Task: estimate the DFT-r2SCAN result for V5W2Cr in I4/mmm (at 3 GPa).
Answer: volumetric change -1.250 %